Calculated properties

| Formula | Space group | Theory | Remark | Result | observed |
|---|---|---|---|---|---|
| Cu8SnS8 | P-4m2 | r2SCAN | - | energy above hull 4 meV/atom; cohesive energy 3.76 eV/atom; states at Fermi level 0.66 per eV per atom; unenhanced Sommerfeld coefficient 26.4 mJ/(mol K²); density 4.88 g/cm³; formation energy with spin-orbit coupling -0.348 eV/atom | - |
| Sr₈Pt₂In | C2/m, No. 12 | r2SCAN | - | energy above hull 87 meV/atom; cohesive energy 3.01 eV/atom; states at Fermi level 0.81 per eV per atom; unenhanced Sommerfeld coefficient 21.0 mJ/(mol K²); density 4.83 g/cm³; formation energy with spin-orbit coupling -0.431 eV/atom | - |
| NaCrPo₂ | P-3m1, No. 164 | r2SCAN+rVV10 | - | energy above hull 0.0 meV/atom; cohesive energy 2.94 eV/atom; states at Fermi level 0.12 per eV per atom; unenhanced Sommerfeld coefficient 1.16 mJ/(mol K²); density 7.22 g/cm³; formation energy with spin-orbit coupling -0.419 eV/atom | - |
| Sr₂AgAuAs₂ | P-6m2, No. 187 | r2SCAN+rVV10 | - | energy above hull 1 meV/atom; cohesive energy 3.82 eV/atom; states at Fermi level 0.019 per eV per atom; unenhanced Sommerfeld coefficient 0.24 mJ/(mol K²); density 7.15 g/cm³; formation energy with spin-orbit coupling -0.989 eV/atom | - |
| Ba₂FeZrO₆ | Fm-3m, No. 225 | r2SCAN+U | - | energy above hull 48 meV/atom; states at Fermi level 0.14 per eV per atom; unenhanced Sommerfeld coefficient 3.4 mJ/(mol K²); density 6.34 g/cm³ | - |
| K₂LaPaS₄ | P2/m, No. 10 | r2SCAN+rVV10 | - | energy above hull 53 meV/atom; cohesive energy 5.10 eV/atom; states at Fermi level 0.35 per eV per atom; unenhanced Sommerfeld coefficient 6.56 mJ/(mol K²); density 4.37 g/cm³; formation energy with spin-orbit coupling -1.946 eV/atom | - |
| Sc₄CuZn₂Al | R-3m, No. 166 | r2SCAN | - | energy above hull 9 meV/atom; cohesive energy 3.71 eV/atom; states at Fermi level 0.60 per eV per atom; unenhanced Sommerfeld coefficient 11.36 mJ/(mol K²); density 4.55 g/cm³ | - |
| Sc₂FeRu₅Si₂ | P4/mbm, No. 127 | r2SCAN | - | energy above hull 19 meV/atom; cohesive energy 5.94 eV/atom; states at Fermi level 0.59 per eV per atom; unenhanced Sommerfeld coefficient 14.0 mJ/(mol K²); density 8.00 g/cm³ | - |
| LaMgAgSn₂ | I-4m2, No. 119 | r2SCAN | - | energy above hull 41 meV/atom; cohesive energy 3.51 eV/atom; states at Fermi level 0.64 per eV per atom; unenhanced Sommerfeld coefficient 7.55 mJ/(mol K²); density 6.61 g/cm³; formation energy with spin-orbit coupling -0.504 eV/atom | - |
| SrLaRh₅As₂ | P4/mmm, No. 123 | r2SCAN | - | energy above hull 33 meV/atom; cohesive energy 5.04 eV/atom; states at Fermi level 0.45 per eV per atom; unenhanced Sommerfeld coefficient 9.54 mJ/(mol K²); density 8.89 g/cm³ | - |
| Tl₂MnBr₄Cl | P4/mmm, No. 123 | r2SCAN+U+rVV10 | - | energy above hull 77 meV/atom; states at Fermi level 0.16 per eV per atom; unenhanced Sommerfeld coefficient 2.96 mJ/(mol K²); density 5.46 g/cm³; formation energy with spin-orbit coupling -0.937 eV/atom | - |
| Ca₂IrPtGe₄ | Amm2, No. 38 | r2SCAN | - | energy above hull 64 meV/atom; cohesive energy 4.73 eV/atom; states at Fermi level 0.35 per eV per atom; unenhanced Sommerfeld coefficient 6.64 mJ/(mol K²); density 8.16 g/cm³; formation energy with spin-orbit coupling -0.660 eV/atom | - |
| TiTa2Se4S2 | P3m1 | r2SCAN+rVV10 | - | energy above hull 95 meV/atom; cohesive energy 5.34 eV/atom; states at Fermi level 0.40 per eV per atom; unenhanced Sommerfeld coefficient 8.46 mJ/(mol K²); density 6.62 g/cm³; formation energy with spin-orbit coupling -1.060 eV/atom | - |
| TaCoNi₂ | I4/mmm, No. 139 | r2SCAN | - | energy above hull 39 meV/atom; cohesive energy 5.73 eV/atom; states at Fermi level 0.40 per eV per atom; unenhanced Sommerfeld coefficient 3.76 mJ/(mol K²); density 12.29 g/cm³; formation energy with spin-orbit coupling -0.234 eV/atom | - |
| Zr2S3 | C2/m | r2SCAN | - | energy above hull 0.0 meV/atom; cohesive energy 5.92 eV/atom; states at Fermi level 0.47 per eV per atom; unenhanced Sommerfeld coefficient 5.50 mJ/(mol K²); density 4.51 g/cm³ | Zr2S3 (phase not stated): density = 4.29 g/cm³ |
| Sc4PdCu3 | P4/mmm | r2SCAN | - | energy above hull 3 meV/atom; cohesive energy 4.41 eV/atom; states at Fermi level 0.68 per eV per atom; unenhanced Sommerfeld coefficient 12.72 mJ/(mol K²); density 5.76 g/cm³ | - |
| Ni5Al3Ge2 | Cmcm | r2SCAN | - | energy above hull 39 meV/atom; cohesive energy 4.65 eV/atom; states at Fermi level 0.34 per eV per atom; unenhanced Sommerfeld coefficient 8.1 mJ/(mol K²); density 6.81 g/cm³ | - |
| Ca₇Pt₄Sn₁₃ | P4/m, No. 83 | r2SCAN | - | energy above hull 32 meV/atom; cohesive energy 4.01 eV/atom; states at Fermi level 0.43 per eV per atom; unenhanced Sommerfeld coefficient 24.2 mJ/(mol K²); density 7.08 g/cm³; formation energy with spin-orbit coupling -0.677 eV/atom | - |
| CaCu5-type NdIr₅ | - | r2SCAN | 4f levels left out | energy above hull 91 meV/atom; states at Fermi level 1.22 per eV per atom; unenhanced Sommerfeld coefficient 17.22 mJ/(mol K²); density 17.43 g/cm³; formation energy with spin-orbit coupling -0.333 eV/atom | - |
| CaSc2 | P4/nmm | r2SCAN | - | energy above hull 111 meV/atom; cohesive energy 3.27 eV/atom; states at Fermi level 0.97 per eV per atom; unenhanced Sommerfeld coefficient 6.84 mJ/(mol K²); density 2.36 g/cm³ | - |
| Ti2V3C4 | C2/m | r2SCAN | - | energy above hull 43 meV/atom; cohesive energy 6.73 eV/atom; states at Fermi level 0.42 per eV per atom; unenhanced Sommerfeld coefficient 8.91 mJ/(mol K²); density 5.33 g/cm³ | - |
| Ba₂PdAg₃ | Fmmm, No. 69 | r2SCAN | - | energy above hull 24 meV/atom; cohesive energy 3.15 eV/atom; states at Fermi level 0.38 per eV per atom; unenhanced Sommerfeld coefficient 5.40 mJ/(mol K²); density 6.79 g/cm³ | - |
| MnFeCoAl | F-43m, No. 216 | r2SCAN | - | energy above hull 135 meV/atom; cohesive energy 4.22 eV/atom; states at Fermi level 0.59 per eV per atom; unenhanced Sommerfeld coefficient 5.60 mJ/(mol K²); density 6.84 g/cm³ | - |
| SrAg₂AuBr₈ | P2/m, No. 10 | r2SCAN+rVV10 | - | energy above hull 91 meV/atom; cohesive energy 2.73 eV/atom; states at Fermi level 0.34 per eV per atom; unenhanced Sommerfeld coefficient 9.7 mJ/(mol K²); density 5.13 g/cm³; formation energy with spin-orbit coupling -0.737 eV/atom | - |
| CaPdGe | P-6m2, No. 187 | r2SCAN | - | energy above hull 64 meV/atom; cohesive energy 4.12 eV/atom; states at Fermi level 0.47 per eV per atom; unenhanced Sommerfeld coefficient 3.33 mJ/(mol K²); density 5.81 g/cm³ | - |
| CoNiGa2 | P4/mmm | r2SCAN | - | energy above hull 35 meV/atom; cohesive energy 4.04 eV/atom; states at Fermi level 0.35 per eV per atom; unenhanced Sommerfeld coefficient 3.32 mJ/(mol K²); density 9.02 g/cm³ | - |
| MgPd₃B | Cm, No. 8 | r2SCAN | - | energy above hull 58 meV/atom; cohesive energy 4.52 eV/atom; states at Fermi level 0.21 per eV per atom; unenhanced Sommerfeld coefficient 2.50 mJ/(mol K²); density 8.40 g/cm³ | - |
| Ni₂FeGe | F-43m, No. 216 | r2SCAN | - | energy above hull 111 meV/atom; cohesive energy 4.55 eV/atom; states at Fermi level 0.42 per eV per atom; unenhanced Sommerfeld coefficient 3.96 mJ/(mol K²); density 8.89 g/cm³ | - |
| Sc₂Mg₂Zr | I4/mmm, No. 139 | r2SCAN | - | energy above hull 2 meV/atom; cohesive energy 3.48 eV/atom; states at Fermi level 0.77 per eV per atom; unenhanced Sommerfeld coefficient 9.05 mJ/(mol K²); density 3.25 g/cm³ | - |
| Y₅IrSe₄ | I4/mmm, No. 139 | r2SCAN | - | energy above hull 67 meV/atom; cohesive energy 5.57 eV/atom; states at Fermi level 0.45 per eV per atom; unenhanced Sommerfeld coefficient 10.5 mJ/(mol K²); density 6.58 g/cm³; formation energy with spin-orbit coupling -1.775 eV/atom | - |
| Ba₃Sb₂F | Cmcm, No. 63 | r2SCAN+rVV10 | - | energy above hull 65 meV/atom; cohesive energy 4.17 eV/atom; states at Fermi level 0.27 per eV per atom; unenhanced Sommerfeld coefficient 3.84 mJ/(mol K²); density 5.43 g/cm³; formation energy with spin-orbit coupling -1.981 eV/atom | - |
| Ca₂Pt₄GeAs₃ | P-4m2, No. 115 | r2SCAN | - | energy above hull 123 meV/atom; cohesive energy 4.72 eV/atom; states at Fermi level 0.58 per eV per atom; unenhanced Sommerfeld coefficient 13.6 mJ/(mol K²); density 10.07 g/cm³; formation energy with spin-orbit coupling -0.765 eV/atom | - |